Compound, Space group, Method, Remark, Result
Cu₄BiAg₂O₈, C2/m, r²SCAN, -, unit cell volume (Z = 2) 433.8 Å³
Al₂AgTlF₈, I4/mmm, GGA-PBEsol, -, unit cell volume 321.6 Å³; number of formula units Z 2
BaClBr, P4/nmm, r²SCAN, -, unit cell volume (6 atoms) 213.4 Å³; volume per atom 35.56 Å³
Zn₉Co₂Y₃, Immm, r²SCAN, -, unit cell volume (28 atoms) 474.9 Å³; volume per atom 16.96 Å³
SnCu₂Ag, F-43m, DFT-LDA, -, unit cell volume (Z = 4) 240.4 Å³
Mg₂SrN₂, P-3m1, GGA-PBEsol, -, unit cell volume 71.27 Å³; number of atoms in the cell 5
C14 Os₂La, -, revPBE+D3, -, unit cell volume 224.3 Å³; number of atoms in the cell 12
Ga₅Al₃N₈, I-4m2, PET-MAD-S 1.6 (machine-learned potential), -, unit cell volume 352.7 Å³; number of formula units Z 2; volume per atom 11.02 Å³
Pd9Ga2Bi, P4/mmm, r²SCAN, -, unit cell volume 185.9 Å³; number of atoms in the cell 12; volume per atom 15.49 Å³
elpasolite Cs2KInF6, Fm-3m, r²SCAN, -, unit cell volume (Z = 4) 793.6 Å³
AgPt₅Si, P4/mmm, PET-OMat-S (machine-learned potential), -, unit cell volume (7 atoms) 111.7 Å³; volume per atom 15.96 Å³
Mo2S3Se, Pmm2, GFN1-xTB (tight binding), doubtful: it relaxed to a cell whose proportions differ from the given one's by over 8%, unit cell volume 221.6 Å³; number of formula units Z 2
Bi₉Pb₂Ga₉, R3m, r²SCAN, -, unit cell volume (hexagonal axes) 1981 Å³; number of atoms in the cell 60; volume per atom 33.02 Å³
CsAgMgTe2, I-4m2, r2SCAN+rVV10, -, unit cell volume (10 atoms) 328.6 Å³
LiBaScF6, F-43m, r²SCAN, -, unit cell volume (Z = 4) 525.6 Å³
AuAt, F-43m, HSE, -, unit cell volume (Z = 4) 296.3 Å³; volume per atom 37.03 Å³
MgGeSbAs, I212121, MS2, -, unit cell volume (Z = 4) 443.7 Å³; volume per atom 27.73 Å³
W₂ZrHfO₈, C222, SevenNet-l3i5 (machine-learned potential), doubtful: it relaxed to a cell whose proportions differ from the given one's by over 8%, unit cell volume (24 atoms) 342.9 Å³
CaLa2Zn, Immm, N12, -, unit cell volume (8 atoms) 248.4 Å³
Pb3W2Tc2O13, Cm, r2SCAN+U, -, unit cell volume (40 atoms) 572.0 Å³
ThSbO, C2/m, r²SCAN, -, unit cell volume (Z = 4) 263.4 Å³
CaP3, P-1, r2SCAN+rVV10, -, unit cell volume (Z = 2) 159.0 Å³
Cu₂SnS₃ (dicopper tin trisulfide), P-3m1, PET-MAD-S 1.6 (machine-learned potential), -, unit cell volume 101.5 Å³; number of atoms in the cell 6; volume per atom 16.91 Å³
Sn₂ZnBeAs₄, I-4, r2SCAN+rVV10, -, unit cell volume (Z = 2) 374.9 Å³
TiLaF₇, P2₁/c, r²SCAN, -, unit cell volume (36 atoms) 558.4 Å³; volume per atom 15.51 Å³
La2Ag6AlGa3, P-6m2, HSE, -, unit cell volume (12 atoms) 247.3 Å³
gamma-Si3N4, Fd-3m, MACE-MPA-0 (machine-learned potential), -, unit cell volume 476.9 Å³; number of formula units Z 8
F2Pb, Fm-3m, WC, -, unit cell volume (Z = 4) 206.4 Å³; volume per atom 17.20 Å³
HgBa₇Te₇, P4/nmm, r²SCAN, -, unit cell volume (30 atoms) 1287 Å³
Li₂SiN₂, Ibam, r²SCAN, -, unit cell volume (Z = 4) 191.2 Å³
KBiS₂O₈, P-3, r²SCAN, -, unit cell volume 184.9 Å³; number of formula units Z 1
RuCa₂N₂, I4/mmm, r2SCAN-L, -, unit cell volume (Z = 2) 158.7 Å³